La2SnSe5 (Pbam, orthorhombic)
functional: r2SCAN+rVV10
ΔH_f: -1.67 eV per atom

RbK2LiGe3Si (Pmn21)
functional: r2SCAN
ΔH_f: -0.26 eV per atom

Sc3RhIn3Si2 (P-62m, hexagonal)
functional: AM05
ΔH_f: -0.62 eV per atom

RuAgCu2 (Pmm2)
functional: r2SCAN+SOC
ΔH_f: 0.36 eV per atom

Sc3IBr7 (Cm, monoclinic)
functional: r2SCAN+rVV10
ΔH_f: -1.83 eV per atom

CsBi2CuBr8 (P-1, triclinic)
functional: r2SCAN+rVV10
ΔH_f: -0.89 eV per atom

CsZnCl3 (C2/m, monoclinic)
functional: r2SCAN+rVV10
ΔH_f: -1.86 eV per atom

Zn23Be9O32 (P-4, tetragonal), spin-restricted
functional: HSE06
ΔH_f: -1.86 eV per atom

K2AcScSe4 (P2/m, monoclinic)
functional: optB86b-vdW
ΔH_f: -1.71 eV per atom

CuPt-ordered InGaSb2 (R3m)
functional: LAK
ΔH_f: -0.29 eV per atom

ordered BaI1.5Br0.5 (P-4m2, tetragonal)
functional: r2SCAN+D3(BJ)
ΔH_f: -2.41 eV per atom

Ba2La2Cu2Se3S3 (Pm, monoclinic), 1:1 superlattice
functional: PET-MAD-S 1.6 (machine-learned potential)
ΔH_f: -1.92 eV per atom